Re3B in Cmcm
functional: r2SCAN+D4
remark: from a calculation that gave no moduli
elastic constant C11: 630 GPa
elastic constant C12: 284 GPa
elastic constant C13: 282 GPa
elastic constant C33: 607 GPa
elastic constant C44: -16.0 GPa
elastic constant C66: 246 GPa

Zn3PdGa2Al3 in P-62m, #189
functional: PBEsol
remark: doubtful: the cell is unstable against strain in DFT
elastic constant C11: 117.2 GPa
elastic constant C12: 93.99 GPa
elastic constant C13: 81.52 GPa
elastic constant C33: 72.24 GPa
elastic constant C44: -27.67 GPa